First-principles data

Q: What does PBE0@PBE give for hexagonal ZnS?
A: The calculated smallest direct gap is 4.222 eV.
Measurements on it find a band gap of 3.91 eV (2H, 2 K, gap at Gamma).

Q: What does r2SCAN+D4 give for the (100) surface of α-CdSO4 (Pmn21) (13.1 Å film)?
A: The calculated smallest direct gap is 3.706 eV.